DFT results

We ran r²SCAN on Ge3 O12 Sr3 Y2 [Ia$\bar{3}$d] and found that its distance to the next valence band is 0.00 eV.
When NdNiAl [Pnma] is calculated with r²SCAN, the volume is 19 Å³/atom.
When Ru1 Sb1 Y4 [C2/c] is calculated with r²SCAN, the states at Fermi level with spin-orbit coupling is 0.86 per eV per atom.
We ran HSE06 on O3 Sn1 Sr1 [C222$_1$] and found that its computed band gap is 3.7 eV. As measured, O3 Sn1 Sr1 (orthorhombic perovskite, Pnma) has a band gap of 4.27 eV (indirect).
When Ga1 Pt2 Y1 [P6$_3$/mmc] is calculated with r²SCAN, the states at the Fermi level per eV per atom of its element (Y 4d) is 0.57, the states at the Fermi level per eV per atom of its element (Pt 5d) is 0.19, the states at the Fermi level per eV per atom of its element (Ga 4s) is 0.045 and the states at the Fermi level per eV per atom of its element (Ga 4p) is 0.64.
We ran dielectric-dependent PBE0 on amorphous Mg0.9Ba0.1O1 on monolayer MoS2 (remark: a learned potential made the glass; this method failed its lab check) and found that its computed insulator gap is 5.518 eV.
We ran PBEsol on Ag4 Cu1 Rh1 [I422] (remark: doubtful: the cell is unstable against strain in DFT) and found that its elastic constant C11 is 134.5 GPa, its elastic constant C12 is 149.6 GPa, its elastic constant C13 is 95.92 GPa, its elastic constant C33 is 192.1 GPa and its elastic constant C44 is 16.46 GPa.
We ran r²SCAN on Y/GaAs(110) and found that its interface energy is -3.47 J/m².
We ran r²SCAN on Hg1 Se2 Te2 Zn3 [Cm] and found that its density is 6.204 g/cm³, its mean distance to the nearest neighbour is 2.539 Å, its lattice constant a is 8.512 Å, its lattice constant b is 8.515 Å, its lattice constant c is 12.69 Å and its β of the conventional cell is 109.5 °.
When Ba3Mg2Cu2P4 [P-3m1] is calculated with r²SCAN, the electrons per atom (filled shells, Ba 5p) is 6.0, the band centre from the valence band top (filled shells, Ba 5p) is -13.66 eV, the electrons per atom (filled shells, Cu 3d) is 9.8, the band centre from the valence band top (filled shells, Cu 3d) is -2.93 eV, the electrons per atom (filled shells, P 3p) is 4.8 and the band centre from the valence band top (filled shells, P 3p) is -2.52 eV.
We ran HSE06 on Fe1 Rh1 Ti4 [P4/mmm] and found that its density of states within about 0.2 eV of the Fermi level is 0.490 states/eV per atom.
We ran r2SCAN+U on Ca1 Mg30 O32 V1 [P4/mmm] (T = 600 K) and found that its frequency below which heat is carried (50%) is 98 cm-1 and its frequency below which heat is carried (90%) is 265 cm-1.
When F1 Ni1 O2 [P$\bar{1}$] is calculated with r2SCAN+U+rVV10, the log moment slope with log volume is 0.14 and the hydrostatic bulk modulus is 26.1 GPa.
We ran r²SCAN on ilmenite NiTiO3 [R-3] and found that its electron effective mass is 2.25 m_e.
We ran PET-MAD-S 1.6 (machine-learned potential) on La2 Pd1 Si3 [Pmm2] and found that its lowest optical phonon at the zone centre (negative if imaginary) is 72.15 cm⁻¹.
When MnCrGeF6 [Cc] is calculated with r2SCAN+U, the magnetic moment is 0.0 μB/atom.
We ran r²SCAN on the (001) surface of Dy2Al3Si2 [C2/m] (ending in Si over Dy) and found that its outer atoms move out from slab middle (Si) is 0.08 Å.
When Br2 Cl2 Pt1 [P2/m] is calculated with HSE06+D3(BJ) (remark: doubtful), the lowest optical phonon at the zone centre (negative if imaginary) is 54.24 cm⁻¹.
When scrutinyite (PbO$_2$) is calculated with r²SCAN, the interband ε2 (0.5 eV) is 2.6, the interband ε2 (0.75 eV) is 2.4, the interband ε2 (1 eV) is 2.1, the interband ε2 (1.25 eV) is 2.5, the interband ε2 (1.5 eV) is 2.8 and the interband ε2 (2 eV) is 2.9.
When a Ge-on-N antisite defect (GeN) in gamma-Ge$_3$N$_4$ is calculated with r2SCAN with HSE06 band edges, the transition level above valence band (+3/+1) is 1.92 eV, the transition level below conduction band (+3/+1) is 1.52 eV, the transition level above valence band (+1/0) is 2.10 eV, the transition level below conduction band (+1/0) is 1.34 eV, the transition level above valence band (0/-1) is 2.53 eV and the transition level below conduction band (0/-1) is 0.91 eV.
We ran r2SCAN+rVV10 on I-43d Bi4Ge3O12(100) on F-43m GaN(100) and found that its work of separation is 2.99 J/m² and its shortest distance across is 1.81 Å.
When As3 Mg2 P1 Si2 [C2] is calculated with r²SCAN, the elastic constant (C46) is 4.6 GPa.
We ran r2SCAN+rVV10 on I12 Rh1 Tb7 [R$\bar{3}$] and found that its electron density of states mass is 5.1 m_e, its effective density of conduction states at 300 K is 2.9e+20 per cm³, its distance to the next conduction band is 0.25 eV, its hole mass is 2.0 m_e, its hole density of states mass is 5.7 m_e and its effective density of valence states at 300 K is 3.5e+20 per cm³.
When Ti2TaO6 [P42nm] is calculated with HSE06, the computed least direct gap is 1.54 eV and the computed band gap with spin-orbit coupling is 1.50 eV.